Simulation summary

When hexagonal La(OH)₃ [#176] is calculated with r2SCAN shifted to the HSE06 gap, the refractive index at 589 nm (across c) is 1.75 and the refractive index at 589 nm (along c) is 1.78. When it is measured, the refractive index is 1.74 (at 589 nm, in the basal plane) and the refractive index is 1.768 (at 589 nm, along c).